Calculated properties

We ran DFT (r2SCAN) on Ti4Zn5Al2 in P2/m and found that its atomic volume is 16 Å³/atom. We ran DFT (r2SCAN) on InAl3As4 in P-43m, No. 215 and found that its density is 4.26 g/cm³, its ΔE vs. competing phases is 11 meV atom⁻¹ and its cohesive energy Ec is 3.64 eV per atom. We ran r2SCAN+U+rVV10 on MoF4 in P4_2/mnm, No. 136 and found that its density of states effective mass for electrons is 35 mₑ, its CB effective density of states at 300 K is 5.2e+21 cm⁻³, its energy separation to the next conduction band of the same spin is 0.00 eV, its effective hole mass for density of states calculations is 28 mₑ, its effective density of states at the valence band edge at 300 K is 3.8e+21 cm⁻³ and its energy separation to the next valence band of the same spin is 0.00 eV. We ran BLYP+D3(BJ) on Ga2TeSe in P-6m2 (remark: doubtful: it relaxed to a cell whose proportions differ from the given one's by over 8%) and found that its lowest q = 0 optical phonon frequency ν_opt (minus sign if imaginary) is 29.31 cm⁻¹.